We ran GGA-PBEsol on orthorhombic Nb₂O₅ in Pmm2 and found that its unit cell volume is 171.2 Å³ and its number of atoms in the cell is 14. When monoclinic AlPO₄ in Cc is calculated with r2SCAN+rVV10, the unit cell volume (Z = 4) is 361.4 Å³. When rhombohedral AuCoO₂ in R3̄m is calculated with PET-OMAD-S (machine-learned potential), the unit cell volume (hexagonal axes, Z = 3) is 128.9 Å³ and the volume per atom is 10.74 Å³. We ran r2SCAN+rVV10 on triclinic ThTe₂I₂ in P1̄ and found that its unit cell volume (Z = 2) is 406.5 Å³. When Sb4Te3 in R-3m is calculated with r2SCAN+rVV10, the unit cell volume (hexagonal axes) is 676.4 Å³ and the number of atoms in the cell is 21. When monoclinic Lu₄B₂O₉ in Cm is calculated with PBE0, the unit cell volume (90 atoms) is 1059 Å³. We ran GGA-PBEsol on cubic MnFePtGa in F4̄3m and found that its unit cell volume (16 atoms) is 204.6 Å³. When orthorhombic MoSO₄ in Cmmm is calculated with PET-OMat-S (machine-learned potential) (remark: doubtful: it relaxed to a cell whose proportions differ from the given one's by over 8%), the unit cell volume (12 atoms) is 132.6 Å³. When monoclinic Nb₆CP₂ in C2/m is calculated with GGA-PBEsol, the unit cell volume is 267.1 Å³ and the number of atoms in the cell is 18. We ran r²SCAN on triclinic Zn₄AsP₇ in P1 and found that its unit cell volume is 240.2 Å³, its number of formula units Z is 1 and its volume per atom is 20.02 Å³. We ran r²SCAN on KMgCl3 in Pm-3m and found that its unit cell volume (Z = 1) is 122.6 Å³ and its volume per atom is 24.51 Å³. When monoclinic Cd₃Al₃Bi₃SeS₂ in Cm is calculated with GGA-PBEsol, the unit cell volume (Z = 2) is 689.3 Å³ and the volume per atom is 28.72 Å³. When trigonal Cd₅HgS₆ in P3m1 is calculated with PET-OMat-S (machine-learned potential), the unit cell volume is 315.8 Å³ and the number of atoms in the cell is 12. When Zr2SbP in P63/mmc is calculated with r²SCAN, the unit cell volume is 170.4 Å³ and the number of atoms in the cell is 8. We ran PET-OMat-S (machine-learned potential) on orthorhombic WSeO₆ in Pmma (remark: doubtful: it relaxed to a cell whose proportions differ from the given one's by over 8%) and found that its unit cell volume is 221.0 Å³ and its number of formula units Z is 2. We ran r²SCAN on orthorhombic AgAl in Pmmn and found that its unit cell volume (4 atoms) is 65.40 Å³.